| formula | symmetry | case | method | remark | result |
|---|---|---|---|---|---|
| C3H3F3NNaO3S | Pnma | - | r²SCAN+rVV10 | - | average volume of fluorine atoms by Bader partitioning 15.7 Å3 |
| Ag2BaSe4Si | I222 | electron carriers | r²SCAN + spin-orbit coupling | The undoped crystal's own electrons and holes change the coefficient by 10 μV/K or more up to 10¹⁸ per cm³ at 900 K, and the second set's often at heavier doping and lower temperature too. Those values hang on the gap, and on giving electrons and holes the same relaxation time. r2SCAN usually makes a gap too narrow. HSE06 gives these bands a gap of 1.23 eV | (PF/τ)_max (300 K, abs(S) ≥ 100 μV/K) 2.1 ×10¹⁰ W/(m K² s); (PF/τ)_max (600 K, abs(S) ≥ 100 μV/K) 9.1 ×10¹⁰ W/(m K² s); (PF/τ)_max (900 K, abs(S) ≥ 100 μV/K) 20 ×10¹⁰ W/(m K² s) |
| FeGa3Sr | Pm-3m | - | DFT-r2SCAN | - | electric field gradient (EFG) Vzz at strontium nuclei 0.00 ×10²¹ V/m²; electric field gradient (EFG) Vzz at iron nuclei 0.00 ×10²¹ V/m²; electric field gradient (EFG) Vzz at gallium nuclei -15.2 ×10²¹ V/m²; EFG asymmetry parameter η at the Ga site 0.00; magnitude of e²qQ/h at the Ga site 63.0 MHz; Ga NQR frequency ν_NQR (highest line) 31.5 MHz |
| AmO8P2Sn | C2/m | - | DFT-r2SCAN | - | first-neighbor distance r(P–O) 1.51 angstrom; first-neighbor distance r(Sn–O) 2.01 angstrom; first-neighbor distance r(Am–O) 2.60 angstrom |